DFT results

At the r²SCAN + SOC level, free carriers (electrons) in C11H9CuIN3O [P-1, No. 2] (remark: The undoped crystal's own electrons and holes change the coefficient by 10 μV/K or more up to 10¹⁸ per cm³ at 900 K, and the second set's often at heavier doping and lower temperature too. Those values hang on the gap, and on giving electrons and holes the same relaxation time. r2SCAN usually makes a gap too narrow. HSE06 gives these bands a gap of 2.62 eV) shows a highest power factor over relaxation time (300 K) of 4.3 ×10¹⁰ W/(m K² s), a highest power factor over relaxation time (600 K) of 4.4 ×10¹⁰ W/(m K² s) and a highest power factor over relaxation time (900 K) of 3.9 ×10¹⁰ W/(m K² s).
At the DFT-r2SCAN level, GaPd3La4 [Pmm2, No. 25] shows a nearest neighbours (Pd–Ga) of 2.88 Å, a nearest neighbours (Pd–Pd) of 3.00 Å, a nearest neighbours (La–Pd) of 3.07 Å and a nearest neighbours (La–Ga) of 3.15 Å.
According to DFT-r2SCAN, TiMg3BaN4 [Cm, No. 8] has an elastic constant (C44) of 73.2 GPa, an elastic constant (C55) of 75.8 GPa, an elastic constant (C66) of 84.9 GPa, an elastic constant (C15) of 0.5 GPa, an elastic constant (C25) of -2.6 GPa and an elastic constant (C35) of -11.6 GPa.
According to PET-OMat-S (machine-learned potential), hafnium indium carbide [R-3m, No. 166] has a lowest optical phonon at the zone centre (negative if imaginary) of 75.67 cm⁻¹.
According to r²SCAN+rVV10, C10H16N2O8 [P-1, No. 2] (remark: without LO-TO splitting) has a top optical phonon of 3284 cm⁻¹.
At the DFT-r2SCAN level, Pt3Au2 [P-3m1] (+2% biaxial strain in the (11-20) plane) shows a volume of 16.5 Å³ per atom.
According to DFT-r2SCAN, Y2Au3Sn2 [R-3m] has an absorption of a small sphere in water (400 to 700 nm) of 16 μm²/μm³ and an absorption of a small sphere in water (700 to 1350 nm) of 4.7 μm²/μm³.
At the r²SCAN+rVV10 shifted to the HSE06 gap level, Cd2Na2CsCl7 [I4/mmm, No. 139] shows an onset of direct absorption at 1 per μm of 4.26 eV, a calculated onset above band gap of 0.45 eV, an onset of direct absorption at 10 per μm of 5.69 eV, a direct absorption at 589 nm of 0.00 per μm and an efficiency of an ideal solar cell 0.5 μm thick by direct absorption of 0.0 %.
According to PBEsol+U, CuV3O8 [Cm] (remark: signs depend on the cell's orientation) has a piezoelectric stress coefficient (e31) of -1.01 C/m², a piezoelectric stress coefficient (e32) of -0.25 C/m², a piezoelectric stress coefficient (e33) of -0.06 C/m² and a piezoelectric stress coefficient (e35) of -0.08 C/m².
At the DFT-r2SCAN level, Ga2Ni3Ca [P6/mmm, No. 191] shows an elastic constant (C11) of 190 GPa, an elastic constant (C12) of 61.8 GPa, an elastic constant (C13) of 86.4 GPa, an elastic constant (C33) of 256 GPa and an elastic constant (C44) of 73.5 GPa.
At the DFT-r2SCAN level, V3NbC2 [Imma, No. 74] shows an energy of formation of -0.48 eV per atom.
According to r²SCAN+rVV10, InCd2CuSe4 [I-42m, No. 121] has a shear modulus of 18 GPa and a Young's modulus of 49 GPa.
At the DFT-HSE06 level, a pair made of a substitutional hafnium impurity at the aluminum site and a vacant nitrogen site in aluminium nitride (remark: Hf_Al–v_N(+4) may not be converged; at or just beyond a band edge in HSE06) shows a transition level above valence band (+4/+3) of -0.13 eV and a transition level below conduction band (+4/+3) of 5.72 eV.
At the DFT-HSE06 level, a substitutional praseodymium impurity at the calcium site in monocalcium gallate [Pna2_1, No. 33] (site 4a at 0.11 0.0 0) (remark: 4f levels left out) shows a transition level above valence band (+1/0) of 4.83 eV and a transition level below conduction band (+1/0) of 0.04 eV.
At the DFT-r2SCAN level, PdHf [Cmcm, No. 63] shows a volume of 18.5 Å³ per atom.
According to HISS+SOC, tungsten monohydride [P6_3/mmc, No. 194] (-1.5% biaxial strain in the (0001) plane) has a lowest optical phonon at the zone centre (negative if imaginary) of 159.2 cm⁻¹.